When AgNb₂S₄ in No. 156 is calculated with r²SCAN+rVV10, the bulk resistivity times mean free path along the axis where the product is largest is 711 ×10⁻¹⁶ Ω m² and the spin polarisation of the current is -5 %.

We ran DFT-r2SCAN on Sr₂NiCuAl₄ in No. 38 and found that its bulk resistivity times mean free path along the axis where the product is largest is 20.9 ×10⁻¹⁶ Ω m².

We ran DFT-r2SCAN on Au2NbVS4 in P-6m2 and found that its bulk resistivity times mean free path along the axis where the product is largest is 640 ×10⁻¹⁶ Ω m².

When ZrPd15Bi4 in P4/mmm is calculated with DFT-r2SCAN, the bulk resistivity times mean free path along the axis where the product is largest is 28.4 ×10⁻¹⁶ Ω m².

When YMgGa₄ in No. 187 is calculated with DFT-r2SCAN, the bulk resistivity times mean free path along the axis where the product is largest is 59.7 ×10⁻¹⁶ Ω m².

When SrScRh₂ in No. 123 is calculated with DFT-r2SCAN, the bulk resistivity times mean free path along the axis where the product is largest is 15.4 ×10⁻¹⁶ Ω m².

We ran DFT-r2SCAN on TiV2 in I4/mmm and found that its bulk resistivity times mean free path along the axis where the product is largest is 14.7 ×10⁻¹⁶ Ω m².

We ran DFT-r2SCAN on Pd₅PtAl₂ in No. 55 and found that its bulk resistivity times mean free path along the axis where the product is largest is 11.0 ×10⁻¹⁶ Ω m².

We ran DFT-r2SCAN on Sc5Co2Al4 in Pbam and found that its bulk resistivity times mean free path along the axis where the product is largest is 50.3 ×10⁻¹⁶ Ω m².

When La₄InAl₃ in No. 166 is calculated with DFT-r2SCAN, the bulk resistivity times mean free path along the axis where the product is largest is 36.9 ×10⁻¹⁶ Ω m².

We ran DFT-r2SCAN on Y₂ZnGa₃ in No. 25 and found that its bulk resistivity times mean free path along the axis where the product is largest is 20.1 ×10⁻¹⁶ Ω m².

We ran r²SCAN+U on In₂CrF₄ in No. 139 and found that its bulk resistivity times mean free path along the axis where the product is largest is 58.1 ×10⁻¹⁶ Ω m² and its spin polarisation of the current is 46 %.

We ran DFT-r2SCAN on Hf2Sb in I4/mmm and found that its bulk resistivity times mean free path along the axis where the product is largest is 23.1 ×10⁻¹⁶ Ω m².

When Pd₇AsP₂ in No. 139 is calculated with DFT-r2SCAN, the bulk resistivity times mean free path along the axis where the product is largest is 84.1 ×10⁻¹⁶ Ω m².

We ran DFT-r2SCAN on Y₂Cu in No. 62 and found that its bulk resistivity times mean free path along the axis where the product is largest is 39.5 ×10⁻¹⁶ Ω m².

We ran DFT-r2SCAN on Ca₂IrGa₂ in No. 15 and found that its bulk resistivity times mean free path along the axis where the product is largest is 25.7 ×10⁻¹⁶ Ω m².